{"formula": "monoclinic Ca2Zr3O8(100) surface", "sg": "C2/m", "xc": "band alignment (HSE06, as a correction to r2SCAN)", "HSE06 conduction band offset relative to cubic SiC [eV]": 4.39, "HSE06 hole injection barrier from cubic SiC [eV]": -1.22, "min(CBO, VBO) vs. cubic SiC (HSE06, most stable face) [eV]": -1.22}